Al3As3InSb [P1, #1] / HSE / mean distance from As to its 4 nearest neighbours: 2.529 Å